Compound	Space group	Case	Functional	Remark	Valence band maximum below the vacuum level [eV]	lab value
B1 silver monochloride (110) surface	-	outermost layer AgCl, subsurface AgCl, from the bulk band edges	HSE	-	7.16	AgCl (Fm-3m): surface ionisation energy = 7.55 eV (UPS)
olivine-type Ca2S4Sn (100) surface	-	outermost layer Ca, subsurface 2 S, from the bulk band edges	r2SCAN+rVV10	-	6.83	-
CuMoO4-III	P-1	(111) surface, ending in 2 O over O, from the bulk band edges	r²SCAN	-	6.88	-
Ag2Al2SeTe3 (001) surface	C2	outermost layer Ag, subsurface Te, from the bulk band edges	r2SCAN+rVV10	-	5.36	-
Cu3Nb2O8 (001) surface	P-1	outermost layer a half layer of Cu, subsurface O, from the bulk band edges	HSE	-	8.18	-
GaInK2S3Se (001) surface	C2/c	-	r²SCAN	-	5.48	-
As2B4PSb (010) surface	Cm	slab thickness = 8.5 Å	HSE	-	5.72	-
SeTe2	P6_3mc	two-dimensional crystal, number of layers: 2	r2SCAN+D3(BJ)	doubtful	5.85	-
cupric selenate (120) surface	P2_1/m	outermost layer O, subsurface O, from the bulk band edges	r²SCAN	-	7.71	-
Cd2MgSSe2 (310) surface	Cmc2_1	outermost layer CdSe, subsurface MgCdSeS, from the bulk band edges	r2SCAN+rVV10	-	6.37	-
2H-niobium(IV) sulfide (0001) surface	P6_3/mmc	-	r2SCAN+rVV10	-	6.30	-
PtSSe	C2/m	two-dimensional crystal, number of layers: 3	r2SCAN+D3(BJ)	-	5.52	-
CsO5Sc3 (100) surface	C2/m	-	r2SCAN+rVV10	-	4.27	-
F2In (11-1) surface	C2/c	outermost layer F, subsurface a half layer of In and F, from the bulk band edges	HSE	-	5.79	-
M-type lutetium orthotantalate (110) surface	-	outermost layer LuO, subsurface O, from the bulk band edges	HSE	-	6.58	-
CaO5Si2 (100) surface	P-1	outermost layer O, subsurface Si, O and O, from the bulk band edges	r²SCAN	-	7.30	-
BiNa2NbO6 (101) surface	P2_1/c	-	r²SCAN	-	4.73	-
barium gallate (10-10) surface	P6_322	outermost layer Ba2O2, subsurface Ga2O3, from the bulk band edges	HSE	-	6.21	-
Ga2SeS	P-3m1	sheet, 2 layers	HSE06@PBE	-	6.27	-
BiCu3S3 (011) surface	P2_12_12_1	outermost layer S, subsurface Cu and S, from the bulk band edges	HSE	-	5.68	BiCu3S3 (P212121): surface ionisation energy = 4.98 eV (XPS)
CH3CoNa3O7P2	P21/m	(110) surface, ending in H over NaO (out of NaHO2) and O, from the bulk band edges	HSE	-	5.22	-
CSY2 (10-14) surface	P6_3/mmc	-	r²SCAN	-	2.60	-
Ca4GaNbO8 (10-1) surface	P2_1/c	outermost layer NbO2, subsurface Ca, from the bulk band edges	HSE	-	7.12	-
BiCs2I6In (10-10) surface	R-3	slab thickness = 10.2 Å	r²SCAN	-	5.24	-
AsCd2Ge2P3 (30-1) surface	C2	-	r²SCAN	-	5.31	-
cadmium formate dihydrate (100) surface	P2_1/c	outermost layer H, subsurface O and H, from the bulk band edges	HSE	-	7.52	-
stannite Ag2CdGeSe4 (001) surface	I-42m	outermost layer a half layer of Ag, subsurface 2 Se, from the bulk band edges	HSE	-	5.41	-
AgCrHfS4 (001) surface	Imma	outermost layer Ag, subsurface Cr2S4, from the bulk band edges	HSE	-	6.06	-
double perovskite La2NiO6Ru (10-1) surface	-	outermost layer 2 O, subsurface O, from the bulk band edges	HSE	-	5.13	-
Cs3CdCl5	I4/mcm	(110) surface, ending in CsCl2 over Cs2Cd2Cl4, from the bulk band edges	r2SCAN+rVV10	-	6.08	-
rubidium magnesium trichloride (10-10) surface	P6_3/mmc	outermost layer 2 Cl, subsurface RbMg2Cl, from the bulk band edges	HSE	-	7.85	-
HgO2Rb2 (110) surface	I4/mmm	outermost layer HgO2Rb2, subsurface HgO2Rb2, from the bulk band edges	r²SCAN	-	4.15	-